{"compound": "B19 TiAu martensite", "method": "EAM (force field)", "cell volume [Å³]": 71.68, "number of atoms in the cell": 4}
{"compound": "MgZnO2", "space_group": "P3m1", "method": "rigid-ion Morse (force field)", "unit-cell volume [Å³]": 47.37, "number of atoms in the cell": 4, "volume per atom [Å³]": 11.84}
{"compound": "beta-quartz GeO2", "method": "PET-MAD-S 1.6 (machine-learned potential)", "unit-cell volume (9 atoms) [Å³]": 147.6, "volume per atom [Å³]": 16.40}
{"compound": "Ba2Sc2O5", "space_group": "P4/mmm", "method": "DFT-r2SCAN", "unit-cell volume (Z = 1) [Å³]": 141.2}
{"compound": "MoAl", "space_group": "P63/mmc", "method": "DFT-HSE06", "unit-cell volume [Å³]": 61.02, "number of formula units Z": 2}
{"compound": "SnSi3O8", "space_group": "P2/m", "method": "PET-OMAD-S (machine-learned potential)", "unit cell volume [Å³]": 106.4, "number of formula units Z": 1, "volume per atom [Å³]": 8.867}
{"compound": "Ge3Si7", "space_group": "R3m", "method": "DFT-PBEsol", "cell volume (hexagonal axes) [Å³]": 623.0, "number of atoms in the cell": 30}
{"compound": "KCuS", "space_group": "R32", "method": "r²SCAN+rVV10", "unit cell volume (hexagonal axes, 27 atoms) [Å³]": 676.6, "volume per atom [Å³]": 25.06}